1. MgZn₇Co₁₆S₃₂ [P4̄3m, no. 215]: r2SCAN shear modulus 60 GPa, Young's modulus 154 GPa
2. sodium tantalum oxide (NaTaO₃) [C2/m, no. 12]: r2SCAN+U shear modulus 31.9 GPa, Young's modulus 85.4 GPa